| Formula | Symmetry | Theory | Remark | Result |
|---|---|---|---|---|
| AgInTe₂ | I4̄2d, no. 122 | GGA-PBEsol | - | unit cell volume 528.2 Å³; number of formula units Z 4 |
| LaO₂ | C2/m, no. 12 | HSE12 | - | volume of the conventional unit cell (Z = 4) 184.2 Å³ |
| LaTh₂ | I4/mmm, no. 139 | r²SCAN | - | volume of the unit cell (6 atoms) 199.3 Å³ |
| Ru₄Cu₃Al₃ | C2/m, no. 12 | r²SCAN | - | unit-cell volume 258.8 Å³; number of formula units Z 2; volume per atom 12.94 Å³ |
| Nb2WVO8 | Cmmm | r²SCAN+rVV10 | not the ground state | unit-cell volume 269.2 Å³; number of atoms in the cell 24 |
| Co₅Ru₄Ni | P3m1, no. 156 | GGA-PBEsol | - | cell volume V 116.7 Å³; number of atoms in the cell 10; volume per atom 11.67 Å³ |
| Li3NbSe2Te2 | Cmm2 | GGA-PBEsol | - | unit-cell volume 511.3 Å³; number of formula units Z 2 |
| L10 PtHg | - | GGA-PBEsol | - | unit cell volume 34.32 Å³; number of formula units Z 1 |
| GeNb₂Te₄ | P2₁/c, no. 14 | r²SCAN+D4 | - | volume of the unit cell (28 atoms) 749.0 Å³ |
| Li₂PtGa | F4̄3m, no. 216 | HISS | - | cell volume V 217.2 Å³; number of atoms in the cell 16 |
| Mg₂CdZn₂O₅ | R3m, no. 160 | PW91 | - | cell volume (hexagonal axes) 396.8 Å³; number of formula units Z 3; volume per atom 13.23 Å³ |
| Ca2ScBiO6 | P21/c | r²SCAN | - | volume of the conventional unit cell 257.1 Å³; number of atoms in the cell 20 |
| Ru₃Pt₂Ni | C2/m, no. 12 | r²SCAN+rVV10 | - | cell volume V (Z = 2) 162.4 Å³ |
| ZrV₂Fe₉ | R3̄m, no. 166 | r²SCAN | - | unit cell volume (hexagonal axes) 478.4 Å³; number of formula units Z 3; volume per atom 13.29 Å³ |
| PF₅ | P6₃/mmc, no. 194 | LDA | - | cell volume V (Z = 2) 139.7 Å³ |
| YPt₂B₂C | I4/mmm, no. 139 | r²SCAN | - | unit cell volume (Z = 2) 154.1 Å³ |
| spinel Si₃N₄ | - | HSE06 | - | volume of the conventional unit cell (56 atoms) 458.6 Å³ |
| Cs₂ZnS₂ | Ibam, no. 72 | PET-OMat-S (machine-learned potential) | - | volume of the conventional unit cell (Z = 4) 668.5 Å³ |
| LaMgHg | P6̄2m, no. 189 | r²SCAN | - | cell volume V (Z = 3) 244.3 Å³ |
| ordered SrAu₂Sn₀.₅Ge₁.₅ | P4̄m2, no. 115 | PET-OMAD-S (machine-learned potential) | - | unit-cell volume (10 atoms) 217.9 Å³ |
| monoclinic MnSO₃·3H₂O | - | r²SCAN+U+rVV10 | - | cell volume 501.2 Å³; number of atoms in the cell 56; volume per atom 8.950 Å³ |
| ScZr₂Nb₂Mn₄Fe₄Al₂ | I4̄, no. 82 | r²SCAN | - | volume of the unit cell 919.8 Å³; number of atoms in the cell 60 |
| VSi₃C₄ | P3m1, no. 156 | PET-OMAD-S (machine-learned potential) | - | unit cell volume 169.3 Å³; number of atoms in the cell 16 |
| In₃AlB₂N₆ | Cm, no. 8 | GGA-PBEsol | - | conventional cell volume 264.3 Å³; number of formula units Z 2 |
| InAl3NSb3 | R3m | r²SCAN+rVV10 | - | cell volume V (hexagonal axes, Z = 3) 609.4 Å³; volume per atom 25.39 Å³ |
| NbMo₅PtAg | Pmm2, no. 25 | PET-MAD-S 1.6 (machine-learned potential) | - | conventional cell volume 127.0 Å³; number of atoms in the cell 8; volume per atom 15.88 Å³ |
| BaTe₃ | P4̄2₁m, no. 113 | GGA-PBE | - | volume of the conventional unit cell 285.7 Å³; number of atoms in the cell 8 |
| In₂AlP₂As | P3m1, no. 156 | SevenNet-0 (machine-learned potential) | - | unit cell volume 152.3 Å³; number of atoms in the cell 6 |
| half-Heusler LiMgSb | F4̄3m, no. 216 | rev-vdW-DF2 | - | conventional cell volume 292.2 Å³; number of formula units Z 4 |
| GaSeF | C2/m, no. 12 | r²SCAN+D3(BJ) | - | cell volume (12 atoms) 228.9 Å³ |
| Zr₄ON₃ | Pm3̄m, no. 221 | GGA-PBEsol | - | cell volume 94.00 Å³; number of atoms in the cell 8 |
| IrRu₃Ge₄ | R3, no. 146 | GGA-PBEsol | - | unit cell volume (hexagonal axes) 343.0 Å³; number of atoms in the cell 24 |